Computed values

We ran r²SCAN on SrTaS3 (Pnma) and found that its density of states at the Fermi energy including spin-orbit interaction is 0.20 per eV per atom. When tetragonal Au₄Pd₅V (P4/mmm) is calculated with r²SCAN, the density of states at the Fermi energy including spin-orbit interaction is 0.64 per eV per atom. When Y4AsTe2S (P2/m) is calculated with r2SCAN+rVV10, the density of states at the Fermi energy including spin-orbit interaction is 0.36 per eV per atom. When monoclinic AmO₆OsSr₂ (P2₁/c) is calculated with r²SCAN, the density of states at the Fermi energy including spin-orbit interaction is 0.18 per eV per atom. When Y2MgIr3Si4 (P-4m2) is calculated with r²SCAN, the density of states at the Fermi energy including spin-orbit interaction is 0.41 per eV per atom and the binding energy per atom relative to free atoms (SOC included) is 5.70 eV per atom. When rhombohedral Au₃Ca₂Sr₂ (R-3m) is calculated with r²SCAN, the density of states at the Fermi energy including spin-orbit interaction is 0.79 per eV per atom. When cubic Fe₂RhSn (F-43m) is calculated with r²SCAN, the density of states at the Fermi energy including spin-orbit interaction is 0.57 per eV per atom. When hexagonal LaSnZn (P6₃/mmc) is calculated with r²SCAN, the density of states at the Fermi energy including spin-orbit interaction is 0.65 per eV per atom. When orthorhombic B₄Ca₂Co₂Ir₂Rh (Fmmm) is calculated with r²SCAN, the density of states at the Fermi energy including spin-orbit interaction is 0.45 per eV per atom and the binding energy per atom relative to free atoms (SOC included) is 5.62 eV per atom. We ran r²SCAN on tetragonal AuRuTa (I4mm) and found that its density of states at the Fermi energy including spin-orbit interaction is 0.08 per eV per atom. We ran r²SCAN on hexagonal BaPd₃Sn₂ (P6mm) and found that its density of states at the Fermi energy including spin-orbit interaction is 0.41 per eV per atom. We ran r²SCAN on tetragonal IrSnZn (P4/nmm) and found that its density of states at the Fermi energy including spin-orbit interaction is 0.27 per eV per atom. We ran r²SCAN on tetragonal GdPt₂Si₂ (P4/nmm) and found that its density of states at the Fermi energy including spin-orbit interaction is 0.45 per eV per atom. When tetragonal Bi₂K₂SSc₂ (I4/mmm) is calculated with r2SCAN+rVV10, the density of states at the Fermi energy including spin-orbit interaction is 0.08 per eV per atom. When orthorhombic Sn₅SrTe₇ (Cmcm) is calculated with r2SCAN+rVV10, the density of states at the Fermi energy including spin-orbit interaction is 0.47 per eV per atom. When rhombohedral Ga₂MgTe₄ (R-3m) is calculated with r2SCAN+rVV10, the density of states at the Fermi energy including spin-orbit interaction is 0.009 per eV per atom.